formula  symmetry  case  method  result
SrCaAuSi3  Fmmm  -  DFT (r2SCAN)  σ_abs/V for a small spherical nanoparticle in water at λ = 400–700 nm 9.7 μm²/μm³; σ_abs/V for a small spherical nanoparticle in water at λ = 700–1350 nm 6.5 μm²/μm³
Ti4FeIr  P4/mmm  -  DFT (r2SCAN)  number of 3d electrons per titanium atom in filled states 2.9; DOS-weighted average of E − EF over occupied Ti 3d states -1.53 eV; number of 3d electrons per iron atom in filled states 7.0; DOS-weighted average of E − EF over occupied Fe 3d states -1.72 eV; number of 5d electrons per iridium atom in filled states 8.0; DOS-weighted average of E − EF over occupied Ir 5d states -3.69 eV
Y4Ga12Al  Im-3m  -  DFT (r2SCAN)  bulk modulus K 77 GPa
C8H8O2Te2  P-1  -1% biaxial strain parallel to (001)  HSE06+D3  V/N 12.2 Å^3/atom
LiAlTe2  I-42d  Be on Al's site  r²SCAN, against HSE06's band edges  acceptor CTL w.r.t. VBM 0.69 eV; min(ET − EV, EC − ET) for the deepest defect level 0.69 eV
Na2CaPuF8  I-4m2  -  DFT (r2SCAN)  hole eff. mass (ab plane) 48 m₀; effective mass of holes in the c direction 13 m₀
Rb4TiO4  P-1  -  DFT (r2SCAN)  energy separation between the two highest valence bands 0.00 eV
Rb3HgMn2Br9  P-3m1  -  r²SCAN+U+rVV10 shifted to the HSE06 gap  theoretical offset of the absorption onset above the band gap 0.35 eV; direct absorption edge (α = 10 μm⁻¹) 3.04 eV; coefficient of direct absorption for 589 nm light 0.59 per μm; photovoltaic efficiency limit of a 0.5 μm film from direct optical transitions 16.5 %